NpBa2LiS6 (space group C2/m, #12) by r2SCAN+rVV10 => distance between the nearest lithium and sulfur atoms 2.47 Å, distance between the nearest neptunium and sulfur atoms 2.50 Å, distance between the nearest barium and sulfur atoms 3.29 Å
ReK3Cl7 (space group Cm, #8) by r2SCAN+rVV10 => distance between the nearest rhenium and chlorine atoms 2.35 Å, distance between the nearest potassium and chlorine atoms 3.04 Å
NpSnF6 (space group Fm-3m) by r2SCAN => distance between the nearest neptunium and fluorine atoms 2.18 Å, distance between the nearest tin and fluorine atoms 2.38 Å
barium thioaluminate (space group P4/nbm, #125) by r2SCAN+rVV10 => distance between the nearest aluminum and sulfur atoms 2.26 Å, distance between the nearest barium and sulfur atoms 3.27 Å